First-principles data

Within r²SCAN+rVV10, hexagonal magnesium hydroxide chloride (P6_3mc) is found to have a ΔE_hull of 26 meV atom⁻¹, an atomization energy per atom of 4.14 eV atom⁻¹ and a volumetric mass density of 2.54 g/cm³.

tetragonal Ca1 F8 Li1 W1 (I-4) was studied in r²SCAN+U, where its ΔE_hull equals 14 meV atom⁻¹ and its volumetric mass density equals 4.77 g/cm³.

monoclinic Cu1 F5 Sr1 (C2/c) was studied in r2SCAN meta-GGA, where its ΔE_hull equals 12 meV atom⁻¹, its atomization energy per atom equals 4.20 eV atom⁻¹ and its volumetric mass density equals 3.83 g/cm³.

monoclinic Cl3 O1 Ti1 (P2_1) was studied in r²SCAN+rVV10, where its ΔE_hull equals 30 meV atom⁻¹, its atomization energy per atom equals 4.31 eV atom⁻¹ and its volumetric mass density equals 2.37 g/cm³.

Within r²SCAN+rVV10, C11H13N5O4S (P-1) is found to have a ΔE_hull of 229 meV atom⁻¹, an atomization energy per atom of 4.78 eV atom⁻¹ and a volumetric mass density of 1.63 g/cm³.

tetragonal Cu1 Fe1 O6 Te1 (P4_2nm) was studied in r²SCAN+U, where its ΔE_hull equals 2 meV atom⁻¹, its volumetric mass density equals 6.01 g/cm³ and its spin-orbit-corrected formation energy per atom equals -1.182 eV atom⁻¹.

wurtzite MgS (P63mc) was studied in r2SCAN meta-GGA, where its ΔE_hull equals 23 meV atom⁻¹, its atomization energy per atom equals 3.99 eV atom⁻¹ and its volumetric mass density equals 2.06 g/cm³. Experimentally, MgS (Fm-3m) has a cohesive energy of 185 kcal/mol (298 K). Experimentally, MgS (NaCl type, Fm-3m) has a density of 2.66 g/cm³.

Within r2SCAN meta-GGA, rhombohedral Mg3 Mo1 O6 (R3) is found to have a ΔE_hull of 44 meV atom⁻¹, an atomization energy per atom of 5.42 eV atom⁻¹ and a volumetric mass density of 4.20 g/cm³.

triclinic Ir1 Pd1 Se6 (P-1) was studied in r²SCAN+rVV10, where its ΔE_hull equals 40 meV atom⁻¹, its atomization energy per atom equals 3.78 eV atom⁻¹, its volumetric mass density equals 6.94 g/cm³ and its spin-orbit-corrected formation energy per atom equals -0.246 eV atom⁻¹.

PbCdIn2Br6 (P4mm) was studied in r²SCAN+rVV10, where its ΔE_hull equals 105 meV atom⁻¹, its atomization energy per atom equals 2.69 eV atom⁻¹, its volumetric mass density equals 4.69 g/cm³ and its spin-orbit-corrected formation energy per atom equals -0.794 eV atom⁻¹.

Within r2SCAN meta-GGA, orthorhombic K2 Ni3 S4 (Fmmm) is found to have a ΔE_hull of 0.0 meV atom⁻¹, an atomization energy per atom of 3.92 eV atom⁻¹ and a volumetric mass density of 3.38 g/cm³.

Within r²SCAN+rVV10, triclinic C3H3N3S3 (P-1) is found to have a ΔE_hull of 100 meV atom⁻¹, an atomization energy per atom of 4.53 eV atom⁻¹ and a volumetric mass density of 1.85 g/cm³.

hexagonal As1 K2 Sb1 Zn2 (P-6m2) was studied in r²SCAN+rVV10, where its ΔE_hull equals 28 meV atom⁻¹, its atomization energy per atom equals 2.36 eV atom⁻¹, its volumetric mass density equals 3.99 g/cm³ and its spin-orbit-corrected formation energy per atom equals -0.518 eV atom⁻¹.

SnSb2Se5 (P1) was studied in r²SCAN+rVV10, where its ΔE_hull equals 107 meV atom⁻¹, its atomization energy per atom equals 3.06 eV atom⁻¹, its volumetric mass density equals 4.73 g/cm³ and its spin-orbit-corrected formation energy per atom equals -0.235 eV atom⁻¹.

Within r²SCAN+rVV10, monoclinic Au2 Br6 Hf1 (C2/c) is found to have a ΔE_hull of 44 meV atom⁻¹, an atomization energy per atom of 3.46 eV atom⁻¹, a volumetric mass density of 6.34 g/cm³ and a spin-orbit-corrected formation energy per atom of -0.861 eV atom⁻¹.

Within r2SCAN meta-GGA, tetragonal Cl2 F4 Pd1 Rb2 (I4/mmm) is found to have a ΔE_hull of 26 meV atom⁻¹, an atomization energy per atom of 3.31 eV atom⁻¹ and a volumetric mass density of 3.87 g/cm³.

orthorhombic Ag1 F4 K2 Rb1 (Cmcm) was studied in r2SCAN meta-GGA, where its ΔE_hull equals 58 meV atom⁻¹, its atomization energy per atom equals 3.53 eV atom⁻¹ and its volumetric mass density equals 3.67 g/cm³.

monoclinic F6 Re1 Tl1 (C2/m) was studied in r2SCAN meta-GGA, where its ΔE_hull equals 0.0 meV atom⁻¹, its atomization energy per atom equals 4.19 eV atom⁻¹, its volumetric mass density equals 6.32 g/cm³ and its spin-orbit-corrected formation energy per atom equals -2.301 eV atom⁻¹.

Within r2SCAN meta-GGA, cubic H6 K2 Pd1 (Fm-3m) is found to have a ΔE_hull of 0.0 meV atom⁻¹, an atomization energy per atom of 2.50 eV atom⁻¹ and a volumetric mass density of 2.35 g/cm³.

triclinic C12H10Cl2CuN2O5 (P-1) was studied in r²SCAN+rVV10, where its ΔE_hull equals 180 meV atom⁻¹, its atomization energy per atom equals 5.02 eV atom⁻¹ and its volumetric mass density equals 2.02 g/cm³.

orthorhombic La1 N4 Na2 Tc1 (Pmn2_1) was studied in r2SCAN meta-GGA, where its ΔE_hull equals 8 meV atom⁻¹, its atomization energy per atom equals 4.61 eV atom⁻¹ and its volumetric mass density equals 4.19 g/cm³.

trigonal aluminum monotelluride (P-3m1) was studied in r²SCAN+rVV10, where its ΔE_hull equals 6 meV atom⁻¹, its atomization energy per atom equals 3.56 eV atom⁻¹, its volumetric mass density equals 4.08 g/cm³ and its spin-orbit-corrected formation energy per atom equals -0.426 eV atom⁻¹.

Within r²SCAN+U, monoclinic K2VF5·H2O (C2/c) is found to have a ΔE_hull of 0.0 meV atom⁻¹ and a volumetric mass density of 2.69 g/cm³.

Within r2SCAN meta-GGA, rhombohedral potassium iodate (R3c) is found to have a ΔE_hull of 0.0 meV atom⁻¹, an atomization energy per atom of 3.12 eV atom⁻¹, a volumetric mass density of 4.00 g/cm³ and a spin-orbit-corrected formation energy per atom of -0.980 eV atom⁻¹. Measurements on KIO3 (monoclinic) find a density of 3.89 g/cm³ (298 K) and a formation enthalpy of -500 kJ/mol.